According to HSE06, CuKIF [P3m1, trigonal] has a calculated band gap of 3.13 eV. According to r²SCAN, IrRhCa₂O₆ [C2/m, monoclinic] has a bulk resistivity times mean free path along the axis where the product is largest of 501 ×10⁻¹⁶ Ω m² and a spin polarization of the current of -100 %. At the r²SCAN level, AuPt₅Si [P4/mmm, tetragonal] shows an absorption cross section per unit volume of a small sphere in water from 400 to 700 nm of 18 μm²/μm³ and an absorption cross section per unit volume of a small sphere in water from 700 to 1350 nm of 4.5 μm²/μm³. According to r²SCAN, Al₂Au₄Pu₃ [C2/m, monoclinic] has an average volume of plutonium atoms by Bader partitioning of 21.5 Å^3, an average volume of gold atoms by Bader partitioning of 28.3 Å^3 and an average volume of aluminum atoms by Bader partitioning of 10.4 Å^3. At the r2SCAN+rVV10 level, RuTlK₂Cl₆ [P-1, triclinic] shows a ΔE to next VB (same spin) of 0.00 eV. At the r²SCAN level, LaNi3GaB [P6/mmm] shows a La 5d orbital occupancy per atom of 2.4, a barycentre of the filled part of the La 5d band referenced to the Fermi energy of -3.12 eV, a La 4f orbital occupancy per atom of 0.2, a barycentre of the filled part of the La 4f band referenced to the Fermi energy of -2.24 eV, a Ni 3d orbital occupancy per atom of 8.8 and a barycentre of the filled part of the Ni 3d band referenced to the Fermi energy of -2.41 eV. At the r²SCAN level, Cu₂Si [P-62m, hexagonal] shows a modulus of rigidity of 43 GPa and a Young's modulus of 117 GPa. At the r2SCAN+rVV10 level, MnPS₄ [P-1, triclinic] shows a critical temperature for antiferromagnetic order of 34 K, a mean-field transition temperature TMF of 81 K, a Weiss temperature θW of -16 K, a bandwidth of the spin-wave dispersion of 14 meV, a maximum spin-wave velocity of 4.9 km s⁻¹ and a magnon velocity (minimum) of 1.5 km s⁻¹. At the r²SCAN level, Cr₂ScYB₈ [Pmc2₁, orthorhombic] shows a bulk resistivity times mean free path along the axis where the product is largest of 284 ×10⁻¹⁶ Ω m² and a spin polarization of the current of 5 %. At the r2SCAN+rVV10 level, amorphous Si₀.₄₉H₀.₂N₀.₁₈C₀.₁₃ (mass density 1.963 g cm⁻³) (remark: a learned potential made the glass) shows a Young's modulus of 85.530 GPa, a mean nearest-neighbour bond distance of 1.966 Å, a per-atom formation energy of -0.161 eV per atom and a hydrostatic pressure P of -3.572 GPa. According to PBEsol, Si₃GeC₆ [Cm, monoclinic] (+2.4% uniaxial strain parallel to [100]) has an E_onset (α = 10 μm⁻¹) of 3.317 eV, a reflectance (589 nm) of 26.52 %, an optical constant n at 589 nm of 3.123, an Im(ñ) at 589 nm of 0.046, an optical constant n at 193 nm of 3.521 and an Im(ñ) at 193 nm of 2.295. At the r2SCAN+rVV10 with HSE06 band edges level, F_Se in Ba₆Te₃SeS₂ [C2/m, monoclinic] (defect formation energy minimized over growth conditions) shows a formation energy at the VBM for charge state +1 of -1.30 eV and a formation energy at the VBM for charge state 0 of 1.01 eV. According to r2SCAN+rVV10, MoNb₂Se₄S₂ [R3m, rhombohedral] has a Vzz at the Mo nucleus of -9.24 ×10²¹ V/m², an EFG asymmetry parameter η at the Mo site of 0.01, an absolute value of eQV_zz/h at the molybdenum nucleus of 4.92 MHz and a max. NQR freq. (Mo) of 1.47 MHz. At the r²SCAN level, Mg₃N₂ [R-3c, rhombohedral] (absolute temperature 300 K) shows a lattice thermal conductivity (kL) of 16 W/(m K), a kL (no isotope scattering) of 17 W/(m K), a lattice contribution to the thermal conductivity with 100 nm grains of 11 W/(m K), a lattice heat diffusivity of 6.3 mm²/s, an isochoric volumetric heat capacity of 2.59 MJ/(m³ K) and a heat-capacity-weighted phonon–phonon linewidth in per cent of frequency of 1.0. At the r2SCAN+U level, PaMn₂AcO₈ [I-4, tetragonal] shows a largest magnetic moment from the spin density integrated over an atomic sphere of 3.25 μ_B. According to r2SCAN+U, V2MoO6 [P42/mnm] has a V–O nearest-neighbor distance of 1.91 Å and a Mo–O nearest-neighbor distance of 1.95 Å. According to r2SCAN+rVV10, amorphous Zn₀.₇₉Mg₀.₂₁O (remark: a learned potential made the glass) has a mass density of 4.973 g/cm^3, a Young's modulus of 91.701 GPa, a mean cation coordination number of 4.103, a mean nearest-neighbour bond distance of 1.981 Å and a per-atom formation energy of -1.786 eV per atom. At the r2SCAN+rVV10 with HSE06 band edges level, S_Mo in Mo₂SeS₃ [P3m1, trigonal] (1a site at (0, 0, 0)) (remark: further charges may be stable) shows a zero-phonon line for hole capture in charge state -1 of 0.71 eV, a relaxation energy for hole capture in charge state -1 of 0.03 eV, a peak photon energy emitted if hole capture by the -1 charge state is radiative of 0.68 eV and a luminescence band width at 300 K for capture of a hole by the defect with charge -1 of 0.10 eV. According to r2SCAN shifted to the HSE06 gap, ZnNa₆Cl₈ [Fm-3m, cubic] has a long-wavelength limit of the optical refractive index n∞ of 1.61, an ε∞ of 2.59, an optical constant n at 589 nm of 1.63, an Abbe's number of 47, an energy at which direct absorption first reaches 1 per micrometre of 6.11 eV and a calculated absorption onset relative to the band gap of 0.22 eV. At the r²SCAN level, Ru₂SbAs₃ [Pm, monoclinic] shows a bulk modulus B of 150 GPa. At the vdW-DF-cx level, RhFe₂Zr₃ [P4/mmm, tetragonal] shows a net magnetic moment μ of 0.16 μB/atom. According to r²SCAN, ZnTaTi₃ [C2/m, monoclinic] has a net magnetic moment μ of 0.00 μB/atom. According to r2SCAN+rVV10, TbBi [Fm-3m] has an electronic DOS at the Fermi energy of 0.12 per eV per atom. According to HSE06, Sc₄Sb₂PSe [P4/mmm, tetragonal] has an electronic density of states near the Fermi level (within about 0.2 eV) of 0.221 states/eV per atom, a polycrystalline shear modulus in the Voigt-Reuss-Hill approximation of 52.73 GPa, a Young's modulus (Voigt–Reuss–Hill average) of 130.4 GPa, a second-order elastic constant C11 of 188.8 GPa, a second-order elastic constant C12 of 28.07 GPa and a second-order elastic constant C13 of 30.56 GPa.